Computed values

r²SCAN gives Ag2BiAlS4 [Pmn21] (at 300 K) a median mean free path of heat carriers of 14 nm, a median velocity of the phonons responsible for heat conduction of 1.5 km s⁻¹ and a median relaxation time τ of the heat carriers of 9.9 ps.

r²SCAN gives Sc4Cu3Ba3O12 [I4/mcm] (calculated at 600 K) a median mean free path of heat carriers of 11 nm, a median velocity of the phonons responsible for heat conduction of 2.6 km s⁻¹ and a median relaxation time τ of the heat carriers of 4.4 ps.

r²SCAN predicts that MgCuO2 [Cmme] (calculated at 600 K) has a median mean free path of heat carriers of 17 nm, a median velocity of the phonons responsible for heat conduction of 3.9 km s⁻¹ and a median relaxation time τ of the heat carriers of 4.0 ps.

r²SCAN predicts that Mg3Ba2H10 [C2/m] (calculated at 300 K) has a median mean free path of heat carriers of 65 nm, a median velocity of the phonons responsible for heat conduction of 2.8 km s⁻¹ and a median relaxation time τ of the heat carriers of 24 ps.

r²SCAN+rVV10 predicts that GaMnCu2Te4 [I-42m] (calculated at 300 K) has a median mean free path of heat carriers of 130 nm, a median velocity of the phonons responsible for heat conduction of 1.7 km s⁻¹ and a median relaxation time τ of the heat carriers of 71 ps.

r²SCAN predicts that La3AgSnS7 [P63] (at 600 K) has a median mean free path of heat carriers of 15 nm, a median velocity of the phonons responsible for heat conduction of 2.1 km s⁻¹ and a median relaxation time τ of the heat carriers of 7.3 ps.

r²SCAN+rVV10 predicts that TlSe-type InTlSe2 (calculated at 300 K) has a median mean free path of heat carriers of 4.1 nm, a median velocity of the phonons responsible for heat conduction of 1.4 km s⁻¹ and a median relaxation time τ of the heat carriers of 2.4 ps.

r²SCAN+U predicts that PtCoF6 [R-3] (calculated at 600 K) has a median mean free path of heat carriers of 13 nm, a median velocity of the phonons responsible for heat conduction of 2.7 km s⁻¹ and a median relaxation time τ of the heat carriers of 4.6 ps.